First-principles data

According to r2SCAN meta-GGA, ZnSnB₂O₆ (space group R3̄) has a vibrational contribution to the entropy at 50 K of 6 J/(mol K), a vibrational contribution to the entropy at 100 K of 30 J/(mol K), a vibrational contribution to the entropy at 200 K of 89 J/(mol K), a vibrational contribution to the entropy at 298 K of 144 J/(mol K), a vibrational contribution to the entropy at 600 K of 273 J/(mol K) and a vibrational contribution to the entropy at 1000 K of 387 J/(mol K).
According to r2SCAN meta-GGA, D03 WTa₃ (space group Fm3̄m) has a vibrational contribution to the entropy at 50 K of 15.6 J/(mol K), a vibrational contribution to the entropy at 100 K of 54.4 J/(mol K), a vibrational contribution to the entropy at 200 K of 112.8 J/(mol K), a vibrational contribution to the entropy at 298 K of 150.8 J/(mol K), a vibrational contribution to the entropy at 600 K of 219.2 J/(mol K) and a vibrational contribution to the entropy at 1000 K of 269.6 J/(mol K).
At the r2SCAN meta-GGA level, LN-type TiZnO₃ shows a vibrational contribution to the entropy at 50 K of 4.5 J/(mol K), a vibrational contribution to the entropy at 100 K of 20.5 J/(mol K), a vibrational contribution to the entropy at 200 K of 59.5 J/(mol K), a vibrational contribution to the entropy at 298 K of 94.0 J/(mol K), a vibrational contribution to the entropy at 600 K of 169.0 J/(mol K) and a vibrational contribution to the entropy at 1000 K of 230.0 J/(mol K). When TiZnO3 (R-3) is measured, the standard entropy is 95 J/(mol K) (298 K).
At the r²SCAN+U level, VSnO₄ (space group I4₁md) shows a vibrational contribution to the entropy at 100 K of 21.0 J/(mol K), a vibrational contribution to the entropy at 200 K of 63.0 J/(mol K), a vibrational contribution to the entropy at 298 K of 102.0 J/(mol K), a vibrational contribution to the entropy at 600 K of 190.2 J/(mol K) and a vibrational contribution to the entropy at 1000 K of 262.2 J/(mol K).
According to r2SCAN meta-GGA, Y₄C₇ (space group P2₁/c) has a vibrational contribution to the entropy at 50 K of 12 J/(mol K), a vibrational contribution to the entropy at 100 K of 52 J/(mol K), a vibrational contribution to the entropy at 200 K of 139 J/(mol K), a vibrational contribution to the entropy at 298 K of 211 J/(mol K), a vibrational contribution to the entropy at 600 K of 365 J/(mol K) and a vibrational contribution to the entropy at 1000 K of 493 J/(mol K).
According to r²SCAN+U, PdNi₂F₆ (space group P3̄1m) has a vibrational contribution to the entropy at 50 K of 12.6 J/(mol K), a vibrational contribution to the entropy at 100 K of 50.4 J/(mol K), a vibrational contribution to the entropy at 200 K of 136.8 J/(mol K), a vibrational contribution to the entropy at 298 K of 207.0 J/(mol K), a vibrational contribution to the entropy at 600 K of 350.1 J/(mol K) and a vibrational contribution to the entropy at 1000 K of 461.7 J/(mol K).
According to r²SCAN+rVV10, C7H6CuN4 (space group Cmcm) has a vibrational contribution to the entropy at 50 K of 18 J/(mol K), a vibrational contribution to the entropy at 100 K of 50 J/(mol K), a vibrational contribution to the entropy at 200 K of 113 J/(mol K), a vibrational contribution to the entropy at 298 K of 171 J/(mol K), a vibrational contribution to the entropy at 600 K of 329 J/(mol K) and a vibrational contribution to the entropy at 1000 K of 495 J/(mol K).
At the r2SCAN meta-GGA level, ScF3 (space group P6/mmm) shows a vibrational contribution to the entropy at 50 K of 8.8 J/(mol K), a vibrational contribution to the entropy at 100 K of 29.2 J/(mol K), a vibrational contribution to the entropy at 200 K of 68.4 J/(mol K), a vibrational contribution to the entropy at 298 K of 99.6 J/(mol K), a vibrational contribution to the entropy at 600 K of 162.4 J/(mol K) and a vibrational contribution to the entropy at 1000 K of 212.0 J/(mol K). Experimentally, ScF3 (Pm-3m) has a standard entropy of 92 J/(mol K) (298 K).
According to r²SCAN+rVV10, Sn₂BaS₃ (space group P2₁/m) has a vibrational contribution to the entropy at 50 K of 36.6 J/(mol K), a vibrational contribution to the entropy at 100 K of 92.4 J/(mol K), a vibrational contribution to the entropy at 200 K of 175.2 J/(mol K), a vibrational contribution to the entropy at 298 K of 230.4 J/(mol K), a vibrational contribution to the entropy at 600 K of 332.4 J/(mol K) and a vibrational contribution to the entropy at 1000 K of 408.0 J/(mol K).
According to r2SCAN meta-GGA, LiPN2 (space group I-42d) has a vibrational contribution to the entropy at 50 K of 0.4 J/(mol K), a vibrational contribution to the entropy at 100 K of 4.4 J/(mol K), a vibrational contribution to the entropy at 200 K of 20.4 J/(mol K), a vibrational contribution to the entropy at 298 K of 39.2 J/(mol K), a vibrational contribution to the entropy at 600 K of 89.2 J/(mol K) and a vibrational contribution to the entropy at 1000 K of 134.4 J/(mol K).
At the r²SCAN+U+rVV10 level, TiPaI₆ (space group P3̄1m) shows a vibrational contribution to the entropy at 50 K of 101.6 J/(mol K), a vibrational contribution to the entropy at 100 K of 202.4 J/(mol K), a vibrational contribution to the entropy at 200 K of 328.0 J/(mol K), a vibrational contribution to the entropy at 298 K of 405.6 J/(mol K), a vibrational contribution to the entropy at 600 K of 543.2 J/(mol K) and a vibrational contribution to the entropy at 1000 K of 644.8 J/(mol K).
At the r²SCAN+rVV10 level, Cu2Al2Te3Se (space group C2) shows a vibrational contribution to the entropy at 50 K of 42.4 J/(mol K), a vibrational contribution to the entropy at 100 K of 111.2 J/(mol K), a vibrational contribution to the entropy at 200 K of 216.8 J/(mol K), a vibrational contribution to the entropy at 298 K of 288.8 J/(mol K), a vibrational contribution to the entropy at 600 K of 423.2 J/(mol K) and a vibrational contribution to the entropy at 1000 K of 524.0 J/(mol K).